Calculated properties

Crystal; Symmetry; Functional; Result
AgFe(SeO3)2; Pna2_1; r2SCAN+U; "Ps 1.1 μC/cm2; upper limit of the energy barrier to polarisation reversal 4.4 meV per atom; upper bound to the double-well depth of the polar distortion 4.4 meV per atom; upper bound on the ideal switching field 73.2 MV/cm; E_nonpolar − E_polar 4.4 meV per atom"
ordered Mg0.5Cd0.5Se; Pmn2_1; r2SCAN+rVV10; "Ps 64.3 μC/cm2; upper limit of the energy barrier to polarisation reversal 94.6 meV per atom; upper bound to the double-well depth of the polar distortion 94.6 meV per atom; upper bound on the ideal switching field 18.9 MV/cm; E_nonpolar − E_polar 94.6 meV per atom"
orthorhombic silver gallium sulfide; -; r2SCAN; "Ps 60.0 μC/cm2; upper limit of the energy barrier to polarisation reversal 185 meV per atom; upper bound to the double-well depth of the polar distortion 185 meV per atom; upper bound on the ideal switching field 44.9 MV/cm; E_nonpolar − E_polar 185 meV per atom"
Bi2MnInO6; P1; r2SCAN+U; "Ps 96.3 μC/cm2; upper limit of the energy barrier to polarisation reversal 133 meV per atom"
LiSrTa2O6(OH); Ama2; r2SCAN; "Ps 38.6 μC/cm2; upper limit of the energy barrier to polarisation reversal 48.2 meV per atom; upper bound to the double-well depth of the polar distortion 48.2 meV per atom; upper bound on the ideal switching field 24.3 MV/cm; E_nonpolar − E_polar 48.2 meV per atom"
Ba2AlSbSe5; Cmc2_1; r2SCAN+rVV10; "Ps 23.3 μC/cm2; upper limit of the energy barrier to polarisation reversal 165 meV per atom; upper bound to the double-well depth of the polar distortion 138 meV per atom; upper bound on the ideal switching field 102 MV/cm; E_nonpolar − E_polar 138 meV per atom"